Simulation summary

Formula & Space group & Functional & Remark & Magnetic moment per formula unit [μB] \\
\hline
Ru2Ir2Co & Immm & HSE06 & another spin order may be lower & 3.62 \\
Ac$_{2}$Pd$_{2}$O$_{5}$ & #46 & r²SCAN & - & 0.00 \\
PdSnTe$_{4}$ & #10 & r2SCAN+rVV10 & - & 0.00 \\
FeAgO$_{4}$ & #82 & LDA & another spin order may be lower & 0.90 \\
Li$_{2}$La$_{2}$Ge$_{2}$I$_{3}$ & #164 & r2SCAN+rVV10 & - & 0.00 \\
LaGdCuTiO$_{6}$ & #4 & HSE06 & - & 0.00 \\
Fe5Co2Pd & I-4m2 & PBEsol & doubtful: the cells may differ in a second way, such as a distortion that only some of them made, so their differences needn't come from the stated change; another spin order may be lower & 16.67 \\
KOsF$_{6}$ & #148 & vdW-DF-cx & other calculations of this phase find no net moment & 3.00 \\
Hf$_{2}$Mn$_{3}$Co & #212 & r²SCAN & - & 8.18 \\
InCrO3 & Pnma & r2SCAN+rVV10 & - & 0.00 \\
Ni$_{2}$Zn$_{14}$Si$_{17}$P$_{31}$ & #3 & r2SCANh & - & 1.00 \\
N$_{2}$S$_{4}$O$_{2}$ & #2 & r2SCAN+rVV10 & - & 0.00 \\